compound, space group, method, result
AlBeNi3Si, "Cmcm, #63", r2SCAN meta-GGA, unit cell volume (24 atoms) 251.0 Å³; volume per atom 10.46 Å³
Sr2ZnPBi, "P2_1/m, #11", N12, unit cell volume 302.0 Å³; number of formula units Z 2
Pb3Mg4S6Se, "R3m, #160", HSE06 hybrid DFT, unit cell volume (hexagonal axes) 1171 Å³; number of atoms in the cell 42
HfZr3SSe7, P3m1, r2SCAN+D3(BJ), unit cell volume 301.1 Å³; number of atoms in the cell 12
FeGeAsO6, "P-31c, #163", HSE06 hybrid DFT, unit cell volume 173.3 Å³; number of atoms in the cell 18; volume per atom 9.630 Å³
α-molybdenum digermanide, -, DFT (PBE), unit cell volume (Z = 4) 192.0 Å³
SnSi7C8, F-43m, PET-OMAD-S (machine-learned potential), unit cell volume (64 atoms) 703.6 Å³
Ta10Ir2Ga3, Pnnm, r2SCAN meta-GGA, unit cell volume (Z = 2) 498.9 Å³
LaPdAu2, R3m, SevenNet-l3i5 (machine-learned potential), "unit cell volume (hexagonal axes, Z = 3) 273.4 Å³"
Cr3LiO8, "C2/m, #12", r2SCAN+U, unit cell volume (24 atoms) 280.8 Å³; volume per atom 11.70 Å³
Ge2BiSb3S8, "C222, #21", DFT (PBE), unit cell volume 667.9 Å³; number of atoms in the cell 28
bcc titanium, -, SevenNet-0 (machine-learned potential), unit cell volume (2 atoms) 34.39 Å³; volume per atom 17.20 Å³
Ni5SrAs3, "Cmcm, #63", r2SCAN meta-GGA, unit cell volume 536.8 Å³; number of atoms in the cell 36
RhYGeH, "P-6m2, #187", r2SCAN meta-GGA, unit cell volume (4 atoms) 59.88 Å³
ZrTiO4, P-4m2, PBEsol+U, unit cell volume (6 atoms) 62.85 Å³
MgSnBi2, I-42d, r2SCAN+rVV10, unit cell volume (16 atoms) 593.9 Å³
Al3MoC4, R-3m, DFT (PBEsol), "unit cell volume (hexagonal axes, 24 atoms) 232.5 Å³"
Hg2SeS, "P-4m2, #115", DFT (PBEsol), unit cell volume (4 atoms) 108.9 Å³
LiO (lithium peroxide), "Fm-3m, #225", DFT (PBEsol), unit cell volume 64.09 Å³; number of atoms in the cell 8
Zr2Se3, "Fddd, #70", r2SCAN+rVV10, unit cell volume (Z = 16) 1830 Å³; volume per atom 22.87 Å³
NiLaAsO, "P4/nmm, #129", r2SCAN meta-GGA, unit cell volume (Z = 2) 139.5 Å³; volume per atom 17.44 Å³
GaAu3BaS4, "P4/nmm, #129", r2SCAN meta-GGA, unit cell volume (18 atoms) 469.4 Å³; volume per atom 26.08 Å³
Zr2V, "P6/mmm, #191", SOGGA, unit cell volume 56.20 Å³; number of formula units Z 1
Hf3Mg5, "I4/mmm, #139", MACE-MPA-0 (machine-learned potential), unit cell volume (16 atoms) 351.6 Å³
ThC3, "C2/m, #12", r2SCAN meta-GGA, unit cell volume (Z = 2) 132.3 Å³
TlYGeI6, "P312, #149", DFT-LDA, unit cell volume (Z = 1) 349.8 Å³
M-type GdTaO4, C2/c, DFT (PBEsol), unit cell volume (Z = 4) 298.7 Å³; volume per atom 12.45 Å³
Cd4AuZr, "P6/mmm, #191", r2SCAN+SOC, unit cell volume 121.6 Å³; number of atoms in the cell 6
Ni2Dy3Ge3, "Cmcm, #63", r2SCAN meta-GGA, unit cell volume 601.3 Å³; number of atoms in the cell 32; volume per atom 18.79 Å³
D019 Ti3Sn, P63/mmc, HSE06 hybrid DFT, unit cell volume (8 atoms) 141.1 Å³
Ca3YAlTi3O12, Pc, B3LYP, unit cell volume (Z = 2) 444.0 Å³
AlScN2O8, "C2, #5", SevenNet-l3i5 (machine-learned potential), unit cell volume (24 atoms) 278.0 Å³